At the r2SCAN level, LaFe$_{6}$Al$_{6}$ intermetallic (Immm) shows an average net Bader charge per La atom of 1.23 e, an average net Bader charge per Fe atom of -0.89 e and an average net Bader charge per Al atom of 0.69 e.
At the r2SCAN level, the manganese iron arsenide Mn$_{3}$FeAs$_{4}$ (P2/m) shows an average net Bader charge per Mn atom of 0.86 e, an average net Bader charge per Fe atom of 0.58 e and an average net Bader charge per As atom of -0.79 e.
According to r2SCAN+U, YNi4Au3O12 (Im-3) has an average net Bader charge per Y atom of 2.29 e, an average net Bader charge per Ni atom of 1.46 e, an average net Bader charge per Au atom of 1.27 e and an average net Bader charge per O atom of -0.99 e.
At the r2SCAN level, Zr$_{3}$NbFe$_{4}$ intermetallic (P4/mmm) shows an average net Bader charge per Zr atom of 1.23 e, an average net Bader charge per Nb atom of 0.75 e and an average net Bader charge per Fe atom of -1.11 e.
At the r2SCAN+rVV10 level, Na2Pb3PaSe6 (C2/m) shows an average net Bader charge per Na atom of 0.86 e, an average net Bader charge per Pb atom of 0.97 e, an average net Bader charge per Pa atom of 2.07 e and an average net Bader charge per Se atom of -1.12 e.
At the r2SCAN level, La$_{2}$AgGa$_{10}$ intermetallic (I4/mmm) shows an average net Bader charge per La atom of 1.49 e, an average net Bader charge per Ag atom of -0.59 e and an average net Bader charge per Ga atom of -0.24 e.
At the r2SCAN level, Y$_{3}$RuSn$_{2}$ intermetallic (Pnma) shows an average net Bader charge per Y atom of 1.57 e, an average net Bader charge per Ru atom of -1.64 e and an average net Bader charge per Sn atom of -1.53 e.
According to r2SCAN, B$_{12}$Cs$_{3}$H$_{12}$I (R-3m) has an average net Bader charge per Cs atom of 0.87 e, an average net Bader charge per B atom of 0.50 e, an average net Bader charge per H atom of -0.66 e and an average net Bader charge per I atom of -0.78 e.
At the r2SCAN level, BaIrAgGe (P4/nmm) shows an average net Bader charge per Ba atom of 1.26 e, an average net Bader charge per Ir atom of -0.77 e, an average net Bader charge per Ag atom of -0.42 e and an average net Bader charge per Ge atom of -0.08 e.
According to r2SCAN, the magnesium copper arsenide MgCu$_{2}$As$_{2}$ (I4/mmm) has an average net Bader charge per Mg atom of 1.66 e, an average net Bader charge per Cu atom of 0.16 e and an average net Bader charge per As atom of -0.99 e.
According to r2SCAN+rVV10, (C$_{6}$H$_{4}$O$_{2}$)(C$_{6}$I$_{2}$F$_{4}$) (P-1) has an average net Bader charge per C atom of 0.34 e, an average net Bader charge per H atom of 0.10 e, an average net Bader charge per O atom of -1.14 e, an average net Bader charge per I atom of 0.29 e and an average net Bader charge per F atom of -0.69 e.
At the r2SCAN+rVV10 level, C13H18N4O2 (P-1) shows an average net Bader charge per C atom of 0.34 e, an average net Bader charge per H atom of 0.06 e, an average net Bader charge per O atom of -1.19 e and an average net Bader charge per N atom of -0.80 e.